Crystal  Symmetry  Case  Theory  Result
sodium peroxide (NaO)  P6₃/mmc  at 4.5 GPa  DFT (r2SCAN)  softest optical mode frequency at q = 0 (negative if unstable) 128.7 cm^-1; mean high-frequency relative permittivity 2.495; long-wavelength index of refraction (isotropic average) 1.580; birefringence n∥ − n⊥ relative to the optic axis 0.215
CdGaSbTe  R3m  +1.5% biaxial strain in the (0001) plane  SevenNet-0 (machine-learned potential)  softest optical mode frequency at q = 0 (negative if unstable) 36.94 cm^-1
Cu3AsS4  I-42m  -  DFT (r2SCAN)  softest optical mode frequency at q = 0 (negative if unstable) 75.04 cm^-1
ordered Cd₀.₂₅Hg₀.₇₅S₀.₂₅Te₀.₇₅  Amm2  -  DFT (PBEsol)  softest optical mode frequency at q = 0 (negative if unstable) 14.05 cm^-1
InGa4BSb6  P3m1  -  PET-MAD-S 1.6+D3(BJ) (machine-learned potential)  softest optical mode frequency at q = 0 (negative if unstable) 27.80 cm^-1
C₁₀H₈As₃O₆Nb  C2  -  rVV10  softest optical mode frequency at q = 0 (negative if unstable) -109.0 cm^-1
YCo₂Ge₂  I4/mmm  -3% biaxial strain in the (001) plane  DFT (PBEsol)  softest optical mode frequency at q = 0 (negative if unstable) 152.1 cm^-1
ZnIn₃SbTe₄  P1  on the lattice of ZnIn3AsTe4  PET-OMat-S+D3(BJ) (machine-learned potential)  softest optical mode frequency at q = 0 (negative if unstable) 49.50 cm^-1
Ba2PbSnSe3S  Pm  -  optB88-vdW  softest optical mode frequency at q = 0 (negative if unstable) 33.46 cm^-1
Mg₄TiSnO₈  P1̄  -  MACE-MPA-0 (machine-learned potential)  softest optical mode frequency at q = 0 (negative if unstable) 73.73 cm^-1
Y₂HfInN  P4/mmm  -  DFT (PBEsol)  softest optical mode frequency at q = 0 (negative if unstable) 91.31 cm^-1
Hg2ZnSSe2  Imm2  -  Stillinger-Weber (force field)  softest optical mode frequency at q = 0 (negative if unstable) 57.91 cm^-1
Na₂SnCl₄  Cmmm  -  DFT (PBEsol)  softest optical mode frequency at q = 0 (negative if unstable) 46.57 cm^-1
ordered LaCo₂Sb₁.₅As₀.₅  Amm2  -  DFT (r2SCAN)  softest optical mode frequency at q = 0 (negative if unstable) 69.25 cm^-1
Zn₄Hg₂Se₄TeS  Cm  -  DFT (PBEsol)  softest optical mode frequency at q = 0 (negative if unstable) 16.63 cm^-1
NaAuZn₂Sn  I4mm  on the lattice of SrAuZn2Sn  hybrid DFT (HSE06)  softest optical mode frequency at q = 0 (negative if unstable) 27.45 cm^-1